compound & space group & case & theory & computed band gap Eg [eV] \\
\hline
NiAu2 & C2/m & at 16 GPa & PBEsol+DMFT & 0.0 \\
La2Pd2SnAs & P-6m2 & - & HSE06 & 0.0 \\